First-principles data

rhombohedral Hf$_{2}$CN (#160)
functional: AM05
DOS within ~0.2 eV of E$_{F}$: 0.326 states/eV per atom
mean magnitude of the group velocity on the Fermi surface: 5.206 10⁵ m/s